Computed values

B1 In1 N2 (P3m1, No. 156) by PET-OMat-S (machine-learned potential) => unit cell volume (Z = 1) 43.03 Å³